With r2SCAN+rVV10, we obtain for LaBi3Te6 (P2_1/m, no. 11) a total magnetic moment of 0.00 μB per formula unit. Calculations on CaUCoSi6 (P4mm, no. 99) with r2SCAN meta-GGA yield a total magnetic moment of 0.00 μB per formula unit.